Computed values

ML ZrSe3 supported on Pt3Sn(111) | r2SCAN+rVV10 (remark: the sheet didn't stay whole) | work per unit area to rigidly separate the interface: 1.296 J m⁻² | interfacial separation d_int: 2.622 Å | WF of the contact: 5.027 eV | vacuum level (VL) shift due to the added sheet: -0.084 eV
orthorhombic BaGa2GeZn in Imm2 | r2SCAN (remark: metallic, and in good metals electrons carry most of the heat) | ratio of bulk modulus to shear modulus: 1.53 | longitudinal acoustic velocity: 4.09 km/s | transverse speed of sound: 2.42 km/s | average sound velocity: 2.68 km/s | characteristic Debye temperature Θ: 285 K | κ_L,min: 0.63 W/(m K)
cubic AuBa2O6Y in Fm-3m, free carriers (electrons) | HSE06 + spin-orbit coupling | absolute Seebeck coefficient S(T = 900 K) at doping level N = 1e+18 cm⁻³: -772 μV/K | absolute Seebeck coefficient S(T = 900 K) at doping level N = 1e+19 cm⁻³: -574 μV/K | absolute Seebeck coefficient S(T = 900 K) at doping level N = 1e+20 cm⁻³: -376 μV/K | absolute Seebeck coefficient S(T = 900 K) at doping level N = 1e+21 cm⁻³: -185 μV/K
monoclinic AlInS3 in Cc | PET-MAD-S 1.6 (machine-learned potential) | formation energy: -1.01 eV/atom
monoclinic Mg2Na3O16P5 in P2/c | r2SCAN | average electron effective mass: 0.56 m₀
Ti10CSb6 in P-31m | r2SCAN | plasma frequency ω_p: 2.09 eV | root-mean-square Fermi velocity: 2.32 ×10⁵ m/s | ρ_0 × λ: 28.3 ×10⁻¹⁶ Ω m² | plasma frequency along the direction where it is lowest: 1.83 eV | ω_p,max: 2.55 eV | resistivity–mean free path product along the best axis: 19.5 ×10⁻¹⁶ Ω m²
hexagonal MoN4SiZn2 in P63/mmc | r2SCAN | D_calc: 6.55 g cm⁻³ | ΔE vs. competing phases: 280 meV per atom | cohesive energy E_c: 4.47 eV/atom
orthorhombic Ir2Mg2Zn in Immm | r2SCAN | Ir 5d partial density of states at the Fermi level per eV per Ir atom: 0.72 | Zn 3d partial density of states at the Fermi level per eV per Zn atom: 0.030
Rh2ZnGa in Pmma | r2SCAN | mean imaginary dielectric constant ε₂ due to interband transitions at wavelengths of 800 to 2500 nm: 17
BaCuMnSe3 in Cmcm | r2SCAN + spin-orbit coupling | spin contribution to the magnetization: 0.33 T
CsCl-type BrRb | r2SCAN+rVV10 and r2SCAN | α_e: 3.29 | polaron binding energy E_pol (electron): 55 meV | polaron effective mass m*_p (electron): 0.65 m₀ | Fröhlich coupling constant α for holes: 7.24 | average longitudinal optical (LO) phonon energy: 16 meV
tetragonal Cu2Sc3Ti in P4mm | r2SCAN | absorption cross section per particle volume (C_abs/V) for a small sphere immersed in water, 400 to 700 nm: 24 μm²/μm³ | absorption cross section per particle volume (C_abs/V) for a small sphere immersed in water, 700 to 1350 nm: 6.2 μm²/μm³